First-principles data

hexagonal BN(0001) with a Ta$_{4}$AlC$_{3}$(0001) overlayer was studied in r²SCAN+rVV10 (remark: this method failed a lab check: work of separation), where its work of separation equals 0.65 J/m². Sc$_{2}$Zn$_{16}$Al (space group R3m) was studied in DFT-r2SCAN, where its states at the Fermi level per eV per atom of its element (Sc 3d) equals 0.66, its states at the Fermi level per eV per atom of its element (Zn 3d) equals 0.005 and its states at the Fermi level per eV per atom of its element (Al 3p) equals 0.18.